Computed values

Within DFT (PBEsol), orthorhombic HfSi (Cmcm) (remark: doubtful) is found to have a mean Fermi velocity of 5.282 10⁵ m/s.